Simulation summary

formula, symmetry, experiment, method, remark, result
OsMnLaO6, P312, -, r2SCAN, -, largest site-resolved magnetic moment 2.42 μB; μ0M 0.00 T
CuCo2O4, I41/amd, -, r2SCAN+U, the magnetic order is undecided, largest site-resolved magnetic moment 0.62 μB; μ0M 0.00 T; FM stabilisation energy against the most favourable competing order 0.0 meV per magnetic atom
Y4Fe3C3, Pm-3n, -, r2SCAN, -, largest site-resolved magnetic moment 1.86 μB; μ0M 0.00 T; spin polarization ratio at the Fermi energy (absolute value) 0.0 %; FM stabilisation energy against the most favourable competing order -267 meV per magnetic atom
MnK2Cl5, Pnma, -, r2SCAN+U, -, largest site-resolved magnetic moment 3.79 μB; μ0M 0.00 T; FM stabilisation energy against the most favourable competing order -12 meV per magnetic atom
K4V13O8F14, Cmmm, -, r2SCAN+U, -, largest site-resolved magnetic moment 2.26 μB
manganese metavanadate (MnV2O6), C2/c, -, r2SCAN+U, -, largest site-resolved magnetic moment 4.11 μB; μ0M 0.46 T; FM stabilisation energy against the most favourable competing order 3 meV per magnetic atom
Co2Pt, Cmcm, -, r2SCAN, -, largest site-resolved magnetic moment 2.07 μB; μ0M 1.31 T; spin polarization ratio at the Fermi energy (absolute value) 49 %; FM stabilisation energy against the most favourable competing order 141 meV per magnetic atom
NbAsS2, R-3m, -, r2SCAN+rVV10, -, largest site-resolved magnetic moment 0.37 μB; μ0M 0.00 T; spin polarization ratio at the Fermi energy (absolute value) 0.0 %; FM stabilisation energy against the most favourable competing order -8 meV per magnetic atom
GaIr2FeMn6, I41md, -, r2SCAN, -, largest site-resolved magnetic moment 3.73 μB; μ0M 0.14 T; spin polarization ratio at the Fermi energy (absolute value) 49 %; FM stabilisation energy against the most favourable competing order -258 meV per magnetic atom
GdLi3Br6, C2/m, -, PBE, -, largest site-resolved magnetic moment 6.90 μB; μ0M 0.29 T; FM stabilisation energy against the most favourable competing order 0.0 meV per magnetic atom
MnBa2IF5, C2/m, -, r2SCAN, -, largest site-resolved magnetic moment 4.15 μB; μ0M 0.00 T; FM stabilisation energy against the most favourable competing order -16 meV per magnetic atom
Cu2Na2TeO6, C2/m, -, PBE, -, largest site-resolved magnetic moment 0.56 μB; μ0M 0.00 T; FM stabilisation energy against the most favourable competing order -23 meV per magnetic atom
MnTaB3, Cmcm, -, r2SCAN, -, largest site-resolved magnetic moment 2.24 μB; μ0M 0.00 T; spin polarization ratio at the Fermi energy (absolute value) 0.0 %; FM stabilisation energy against the most favourable competing order -13 meV per magnetic atom
CoTiSi, P-62m, -, r2SCAN, -, largest site-resolved magnetic moment 0.92 μB; μ0M 0.00 T; spin polarization ratio at the Fermi energy (absolute value) 0.0 %; FM stabilisation energy against the most favourable competing order -30 meV per magnetic atom
CdPt2Ni2, I4/mmm, -, r2SCAN, -, largest site-resolved magnetic moment 0.86 μB; μ0M 0.00 T; spin polarization ratio at the Fermi energy (absolute value) 0.0 %; FM stabilisation energy against the most favourable competing order -3 meV per magnetic atom
Pt5Eu, P6/mmm, -, r2SCAN, -, largest site-resolved magnetic moment 6.63 μB; μ0M 0.00 T; spin polarization ratio at the Fermi energy (absolute value) 0.0 %; FM stabilisation energy against the most favourable competing order -3 meV per magnetic atom
Al3FeO6, R3, -, HSE06, -, largest site-resolved magnetic moment 3.98 μB; μ0M 0.00 T; FM stabilisation energy against the most favourable competing order 0.0 meV per magnetic atom
Co2NiLi6O6F3, C2/m, -, r2SCAN+U, the magnetic order is undecided, largest site-resolved magnetic moment 0.98 μB; μ0M 0.08 T; FM stabilisation energy against the most favourable competing order 0.0 meV per magnetic atom
infinite-layer CuCaO2, -, ordered moment = 0.51 μB (for Cu), r2SCAN, -, largest site-resolved magnetic moment 0.47 μB; μ0M 0.00 T; FM stabilisation energy against the most favourable competing order -40 meV per magnetic atom
PdCr2O4, I41/amd, -, r2SCAN, -, largest site-resolved magnetic moment 2.34 μB; μ0M 0.61 T; spin polarization ratio at the Fermi energy (absolute value) 100 %
MnSbO4, I41md, -, r2SCAN, -, largest site-resolved magnetic moment 3.41 μB; μ0M 0.71 T; spin polarization ratio at the Fermi energy (absolute value) 100 %; FM stabilisation energy against the most favourable competing order 56 meV per magnetic atom
Gd2LuScS6, P21/c, -, r2SCAN, the magnetic order is undecided, largest site-resolved magnetic moment 6.98 μB; μ0M 0.00 T; FM stabilisation energy against the most favourable competing order 0.0 meV per magnetic atom
Mn4Nb2O13, C2/m, -, r2SCAN, -, largest site-resolved magnetic moment 2.40 μB; μ0M 0.00 T; FM stabilisation energy against the most favourable competing order -11 meV per magnetic atom
CrFe2O6, I212121, -, PBE, -, largest site-resolved magnetic moment 2.83 μB; μ0M 0.00 T; FM stabilisation energy against the most favourable competing order -465 meV per magnetic atom
Zr4CoP, P4/mcc, -, r2SCAN, the magnetic order is undecided, largest site-resolved magnetic moment 0.28 μB; μ0M 0.01 T; spin polarization ratio at the Fermi energy (absolute value) 1 %; FM stabilisation energy against the most favourable competing order 2 meV per magnetic atom
gadolinium oxychloride (GdOCl), P4/nmm, -, r2SCAN, -, largest site-resolved magnetic moment 6.86 μB; μ0M 0.00 T; FM stabilisation energy against the most favourable competing order -4 meV per magnetic atom
FeMoS3O12, P21/c, -, r2SCAN, the magnetic order is undecided, largest site-resolved magnetic moment 3.89 μB; μ0M 0.11 T; FM stabilisation energy against the most favourable competing order -58 meV per magnetic atom
TiCsF4, P4/mmm, -, HSE06, -, largest site-resolved magnetic moment 0.70 μB; μ0M 0.00 T; FM stabilisation energy against the most favourable competing order -20 meV per magnetic atom
Pd3Ni2Co3Mn8, Pm-3m, -, r2SCAN, -, largest site-resolved magnetic moment 3.69 μB; μ0M 2.06 T; spin polarization ratio at the Fermi energy (absolute value) 44 %; FM stabilisation energy against the most favourable competing order 109.8 meV per magnetic atom
CuMn2LiN, P4/mmm, -, PBE, -, largest site-resolved magnetic moment 2.15 μB; μ0M 0.00 T; spin polarization ratio at the Fermi energy (absolute value) 0.0 %; FM stabilisation energy against the most favourable competing order -125 meV per magnetic atom
CsCoMn2O6, C2/m, -, r2SCAN+U, -, largest site-resolved magnetic moment 2.67 μB; μ0M 0.47 T; FM stabilisation energy against the most favourable competing order 0.0 meV per magnetic atom
Cu3Mn2CaP3, Amm2, -, r2SCAN, -, largest site-resolved magnetic moment 3.97 μB; μ0M 0.00 T; FM stabilisation energy against the most favourable competing order -227 meV per magnetic atom